{"formula": "GeLi2Te4Tl2", "sg": "Ibam", "case": "temperature: 600, bands: hse06, carriers: electrons, doping: 19", "xc": "AMSET without the carriers' screening of phonons (r2SCAN's bands fitted to HSE06's, with spin-orbit coupling)", "Seebeck coefficient calculated with AMSET at 600 K and an electron concentration of 10¹⁹ cm⁻³ [μV K⁻¹]": -287, "(S²σ)_max (n-type, T = 600 K, AMSET) [μW/(cm K²)]": 3.1, "peak n-type thermoelectric power factor S²σ at 600 K along the most favorable axis, from AMSET [μW/(cm K²)]": 5.2, "n-type power factor anisotropy at 600 K (AMSET, best-axis peak over worst-axis value at the same doping)": 2.6, "peak n-type ZT at 600 K with an assumed lattice thermal conductivity": 0.15}
{"formula": "Sc2MnGa5", "sg": "I4/mmm", "xc": "r2SCAN", "incompressibility [GPa]": 86}
{"formula": "Te dopant on the interfacial P site of the TiN(001)/InP(001) contact", "case": "1.43×10¹⁴ per cm²", "xc": "HSE06", "remark": "the Fermi level reaches a band edge; a lone dopant may differ; an idealized interface; the same calculation in r2SCAN failed its lab check on Si and Ge", "n-type SBH [eV]": 0.32, "Φ_Bp [eV]": 1.03}
{"formula": "AlIn4PSb4", "sg": "Imm2", "case": "(100) surface plane, 8.9 Å film", "xc": "WC", "remark": "doubtful: it includes the strain energy of another functional's geometry", "surface energy [J/m2]": 0.47}
{"formula": "CaInPtSn", "sg": "C2/m", "xc": "r2SCAN", "modulus of rigidity [GPa]": 38.7, "modulus of elasticity in tension [GPa]": 99.3, "Poisson's coefficient ν": 0.28, "density ρ [g/cm³]": 8.59, "bulk modulus −V(∂P/∂V) [GPa]": 75.5, "universal anisotropy index A^U": 0.83}
{"formula": "LiMnNiGe", "sg": "F-43m", "xc": "r2SCAN", "magnetic polarization J [T]": 0.95, "DOS spin polarization at E_F [%]": 98}
{"formula": "AlGaMgS3Se", "sg": "Cm", "xc": "r2SCAN0", "remark": "doubtful: it includes the strain energy of another functional's geometry", "ΔE relative to the P1 configuration [meV/atom]": 18.67}
{"formula": "CuRbS", "sg": "Cmcm", "xc": "LDA+U", "mean high-frequency relative permittivity": 3.272, "static refractive index n(0) averaged over directions": 1.809}
{"formula": "GeHfN2O", "sg": "Cm", "xc": "PBEsol", "formation energy from the elements [eV per atom]": -1.22}
{"formula": "CN3Ti4", "sg": "P2/c", "xc": "r2SCAN", "formation energy from the elements [eV per atom]": -1.73}
{"formula": "CrO6OsSr2", "sg": "R-3", "case": "at 300 K", "xc": "r2SCAN+U", "cubic anharmonicity of the forces at classical thermal amplitudes as a percentage of the harmonic term": 15, "percent of heat-carrying phonon scattering due to four-phonon processes": 18, "percent of lattice heat conduction due to interband phonon tunneling": 10}
{"formula": "Al2BaO14P4", "sg": "P-1", "case": "point defect N_{O}, site 2i at 0.32 0.37 0.24", "xc": "r2SCAN with HSE06 band edges", "no. of unpaired e⁻ (charge +2)": 1, "no. of unpaired e⁻ (charge +1)": 0.00, "no. of unpaired e⁻ (charge 0)": 1, "no. of unpaired e⁻ (charge -1)": 0.00}
{"formula": "CaMoN2", "sg": "P6_3/mmc", "case": "no spin", "xc": "r2SCAN", "V/N [Å3/atom]": 11.2}
{"formula": "Br2LaS2", "sg": "C2/m", "xc": "r2SCAN with spin–orbit coupling", "valence-band spin splitting [meV]": 0.00, "k-linear spin-splitting coefficient of the valence band [eV Å]": 0.00, "conduction band spin-splitting energy [meV]": 0.00, "spin-splitting strength α in the conduction band [eV Å]": 0.00}
{"formula": "RuCuSn4", "sg": "I4/mcm", "case": "119Sn Mössbauer spectrum", "xc": "r2SCAN", "Sn Mössbauer shift δ (w.r.t. CaSnO3 or SnO2) [mm/s]": 2.04, "Sn Mössbauer ΔE_Q [mm/s]": -0.91, "electric field gradient V_zz at Sn [×10²¹ V/m²]": 9.78, "Sn quadrupolar asymmetry parameter η_Q": 0.90}
{"formula": "LaOS", "sg": "Cmce", "case": "point defect v_{La}^0, La-rich", "xc": "r2SCAN", "E_f (unrelaxed) [eV]": 11.34}
{"formula": "P3_121 GeO2(10-11)/Fm-3m LuN(100) heterojunction", "xc": "r2SCAN+rVV10 with HSE06 band edges", "valence band discontinuity ΔE_v (positive if higher in GeO2) [eV]": -3.13, "conduction band discontinuity ΔE_c (positive if higher in GeO2) [eV]": 1.23}
{"formula": "infinite-layer SrCuO2", "sg": "P4/mmm", "xc": "r2SCAN", "formation energy from the elements [eV per atom]": -1.96}
{"formula": "Cu8NiPt3", "sg": "P-3m1", "xc": "PBEsol", "DOS near E_F (about ±0.4 eV) [states/eV per atom]": 0.443, "VRH shear modulus G [GPa]": 77.65, "polycrystalline Young's modulus (Hill) [GPa]": 206.7, "C11 [GPa]": 349.8, "C12 [GPa]": 144.0, "C13 [GPa]": 131.1}
{"formula": "SrGaSbO", "sg": "P63mc", "xc": "r2SCAN", "mean vibrational wavenumber of the Sr sublattice [1/cm]": 118, "mean vibrational wavenumber of the Ga sublattice [1/cm]": 184, "mean vibrational wavenumber of the Sb sublattice [1/cm]": 121, "mean vibrational wavenumber of the O sublattice [1/cm]": 356}
{"formula": "NiV3(PO4)6", "sg": "P1", "xc": "r2SCAN+U", "per-atom electron population of the occupied Ni(3d) states": 8.0, "Ni 3d-band center vs. VBM (occupied states) [eV]": -3.14, "per-atom electron population of the occupied V(3d) states": 2.8, "V 3d-band center vs. VBM (occupied states) [eV]": -4.70, "per-atom electron population of the occupied P(3p) states": 1.0, "P 3p-band center vs. VBM (occupied states) [eV]": -5.51}
{"formula": "O12TeTl6", "sg": "R-3", "xc": "r2SCAN", "d_NN(Te–O) [Å]": 1.94, "d_NN(Tl–O) [Å]": 2.13}
{"formula": "chalcopyrite copper gallium telluride", "xc": "r2SCAN's bands and phonons, by Fröhlich's formula", "larger of the electron and hole Fröhlich coupling constants, using r2SCAN phonons": 0.2}
{"formula": "Si10VW4", "sg": "I4/mmm", "xc": "r2SCAN", "energy below which phonons contribute half of the electrical resistivity at 77 K [meV]": 19}
{"formula": "La4IrO7", "sg": "C2/m", "case": "(20-1) surface", "xc": "r2SCAN", "surface energy [J/m2]": 0.73}
{"formula": "Cs4P3RbSn", "sg": "P2_1/c", "xc": "r2SCAN+rVV10", "incompressibility [GPa]": 19}
{"formula": "CoNi4Pd", "sg": "Cmmm", "case": "+2.25% biaxial strain in the (001) plane", "xc": "HISS", "remark": "doubtful: the cell isn't fully relaxed", "theoretical E_g [eV]": 0.00}
{"formula": "Be2N2OSi", "sg": "I-4m2", "xc": "HSE06", "theoretical minimum direct band gap [eV]": 5.87, "density ρ [g/cm³]": 3.20, "decomposition energy ΔE_d (compound minus competing phases) [meV/atom]": 32}
{"formula": "Mg2O6SnV", "sg": "P1", "xc": "r2SCAN+U", "per-atom electron population of the occupied Sn(5s) states": 0.6, "Sn 5s-band center vs. VBM (occupied states) [eV]": -7.60, "per-atom electron population of the occupied Sn(5p) states": 0.9, "Sn 5p-band center vs. VBM (occupied states) [eV]": -5.14, "per-atom electron population of the occupied V(3d) states": 2.9, "V 3d-band center vs. VBM (occupied states) [eV]": -3.43}
{"formula": "monazite-type cerium phosphate", "observed": "refractive index 1.8 (monazite, at 589 nm, single rounded value)", "xc": "r2SCAN+U shifted to the HSE06 gap", "n (E ∥ b, λ = 589 nm)": 1.73, "index of refraction at 589 nm almost perpendicular to the ab-plane": 1.74, "n(589 nm) at 5° from the a axis": 1.77}
{"formula": "Ir3NiSi2", "sg": "P-4m2", "case": "193Ir Mössbauer parameters", "xc": "r2SCAN", "average isomer shift relative to Ir metal [mm/s]": -0.06}
{"formula": "Mg2CdSe3", "sg": "Cc", "xc": "MS0", "remark": "doubtful: it includes the strain energy of another functional's geometry", "formation energy from the elements [eV per atom]": -1.13}